Hf2AlSi2 (C2/m) by HSE06 hybrid DFT => cell volume 166.8 Å³, number of atoms in the cell 10
cubic CuAl3 (#221) by DFT (PBEsol) => conventional cell volume 58.53 Å³, number of formula units Z 1
phenacite-type germanium(IV) nitride by DFT-LDA => unit cell volume 171.6 Å³, number of atoms in the cell 14
orthorhombic Ba3NbP4 (#62) by r2SCAN+rVV10 => unit cell volume 921.9 Å³, number of formula units Z 4
tetragonal PbGe3 (#115) by LAK => unit cell volume (Z = 1) 116.6 Å³
monoclinic HPbSI (#12) by r2SCAN+rVV10 => volume of the conventional unit cell 411.3 Å³, number of formula units Z 4
rhombohedral BaAl2O(BO3)2 (#155) by r2SCAN+rVV10 => cell volume V (hexagonal axes) 531.7 Å³, number of formula units Z 3
monoclinic PbInCl7 (#12) by r2SCAN+rVV10 => unit-cell volume (36 atoms) 989.6 Å³